{"formula": "SrAl2Se4", "sg": "Cccm", "case": "interstitial H", "xc": "DD-RSH-CAM", "charge-state transition level (+/-) referenced to the VBM [eV]": 2.52, "charge-state transition level (+/-) under the CBM [eV]": 2.25}
{"formula": "melt-quenched amorphous Zr33.33O66.67", "case": "Sb_Zr center, avg. over sites", "xc": "DFT-HSE06", "remark": "this method failed its lab check; a learned potential made the glass", "charge-state transition level (+/0) referenced to the VBM [eV]": 3.84, "charge-state transition level (+/0) under the CBM [eV]": 1.37, "charge-state transition level (0/-) referenced to the VBM [eV]": 2.61, "charge-state transition level (0/-) under the CBM [eV]": 2.60, "charge-state transition level (+/-) referenced to the VBM [eV]": 3.22, "charge-state transition level (+/-) under the CBM [eV]": 1.99}